{"formula": "tetragonal FeGa2Se4", "sg": "I-42m", "xc": "DFT-r2SCAN", "mass per unit volume [g/cc]": 4.99, "energy above the convex hull of competing phases [meV per atom]": 5, "cohesive energy (E_coh) [eV atom⁻¹]": 3.54}